We ran DFT-PBEsol on Ta2CrMn3 in R-3m and found that its conventional cell volume (hexagonal axes) is 233.0 Å³ and its number of formula units Z is 3.
We ran DFT-PBEsol on WSiC2 in I-42d and found that its cell volume V (16 atoms) is 185.2 Å³.
When BeZnSiGeAs4 in P1 is calculated with DFT-PBEsol, the conventional cell volume is 492.8 Å³ and the number of atoms in the cell is 24.
When AgCu<sub>3</sub>In in P-1, No. 2 is calculated with PET-OMat-S (machine-learned potential), the unit cell volume (Z = 2) is 153.2 Å³ and the volume per atom is 15.32 Å³.
We ran r2SCAN+U on Mo7Si15BAsO48 in P1 and found that its conventional cell volume (Z = 1) is 865.4 Å³ and its volume per atom is 12.02 Å³.
We ran DFT-r2SCAN on Ba<sub>2</sub>CuIrO<sub>6</sub> in I4/m, No. 87 and found that its volume of the conventional unit cell (20 atoms) is 266.4 Å³.
We ran DFT-PBEsol on Mg2SeTe in I-42d and found that its cell volume V is 472.6 Å³ and its number of formula units Z is 4.
When dihafnium nitride (Hf<sub>2</sub>N) in I4<sub>1</sub>/amd, No. 141 is calculated with DFT (LDA), the volume of the unit cell is 178.7 Å³, the number of formula units Z is 4 and the volume per atom is 14.89 Å³.
When bismuth(III) bromide (BiBr<sub>3</sub>) in P6<sub>3</sub>22, No. 182 is calculated with PET-OMat-S+D3(BJ) (machine-learned potential), the unit cell volume (Z = 2) is 267.5 Å³.
When HfPdPtRh in Pmmm, No. 47 is calculated with DFT-r2SCAN, the conventional cell volume (4 atoms) is 62.31 Å³.
We ran r2SCAN+SOC on B2 NbRu and found that its conventional cell volume (Z = 1) is 31.52 Å³ and its volume per atom is 15.76 Å³.
When Pb2HfRuO6 in C2/m is calculated with SevenNet-0 (machine-learned potential), the conventional cell volume is 267.2 Å³ and the number of atoms in the cell is 20.
When CuNiV in P-6m2, No. 187 is calculated with DFT-PBEsol, the volume of the conventional unit cell is 34.65 Å³ and the number of atoms in the cell is 3.
We ran DFT-HSE06 on Cu<sub>2</sub>IrRe<sub>2</sub>RhS<sub>8</sub> in P-1, No. 2 and found that its unit-cell volume is 493.9 Å³ and its number of atoms in the cell is 28.
When BaMg<sub>4</sub>Zn<sub>2</sub> in Cmmm, No. 65 is calculated with DFT-r2SCAN, the cell volume (14 atoms) is 350.6 Å³.
We ran vdW-DF3-opt1 on Cl<sub>6</sub>CsInK<sub>2</sub> in R-3, No. 148 and found that its cell volume (hexagonal axes, Z = 3) is 985.7 Å³.
We ran DFT-r2SCAN on Hf2TeSe2S in P2/m and found that its cell volume is 337.2 Å³, its number of formula units Z is 2 and its volume per atom is 28.10 Å³.
We ran DFT-r2SCAN on BaPt<sub>2</sub>Sn<sub>2</sub> in P4/nmm, No. 129 and found that its conventional cell volume is 242.8 Å³ and its number of atoms in the cell is 10.
When IrRuSi<sub>4</sub>Ti<sub>4</sub> in C2/m, No. 12 is calculated with optB88-vdW, the cell volume V (20 atoms) is 298.6 Å³.
We ran r2SCAN+D3(BJ)-ATM+SOC on Pt2ZnGa2 in P-3m1 and found that its unit cell volume (Z = 1) is 79.92 Å³.
We ran BLYP on kesterite CZGeS and found that its volume of the unit cell is 326.2 Å³, its number of formula units Z is 2 and its volume per atom is 20.39 Å³.
When Cr2CuAgSbS6 in C2 is calculated with DFT-HSE06, the unit cell volume (Z = 2) is 487.0 Å³.
When calcium carbonate (CaCO<sub>3</sub>) in Pnma, No. 62 is calculated with PET-MAD-S 1.6 (machine-learned potential), the cell volume V is 249.1 Å³, the number of atoms in the cell is 20 and the volume per atom is 12.45 Å³.
We ran DFT-PBEsol on VNi5 in F-43m and found that its conventional cell volume is 263.3 Å³, its number of formula units Z is 4 and its volume per atom is 10.97 Å³.
When O<sub>7</sub>P<sub>2</sub>Sb in P2<sub>1</sub>/c, No. 14 is calculated with DFT-r2SCAN, the volume of the conventional unit cell is 1065 Å³ and the number of formula units Z is 8.
When zirconium dodecaboride (ZrB<sub>12</sub>) in Fm-3m, No. 225 is calculated with DFT-PBEsol, the volume of the conventional unit cell (Z = 4) is 399.3 Å³ and the volume per atom is 7.679 Å³.
We ran r2SCAN+SOC on vacancy-ordered double perovskite rubidium hexachlorostannate(IV) and found that its unit cell volume is 1055 Å³ and its number of atoms in the cell is 36.
We ran rev-vdW-DF2 on YGa2N3 in Immm and found that its volume of the conventional unit cell is 139.1 Å³ and its number of formula units Z is 2.
We ran MACE-MPA-0 (machine-learned potential) on Nb8BC3 in C2/m and found that its unit cell volume is 340.2 Å³ and its number of formula units Z is 2.
We ran DFT-r2SCAN on Co<sub>2</sub>Na<sub>7</sub>O<sub>6</sub> in C2/c, No. 15 and found that its cell volume V (Z = 4) is 835.8 Å³.
When Hf<sub>3</sub>NbO<sub>12</sub>Sr<sub>4</sub> in P-1, No. 2 is calculated with SevenNet-0 (machine-learned potential), the cell volume V is 277.0 Å³ and the number of formula units Z is 1.
When dimanganese antimonide (Mn<sub>2</sub>Sb) in Cmcm, No. 63 is calculated with DFT-r2SCAN, the conventional cell volume (Z = 4) is 227.0 Å³.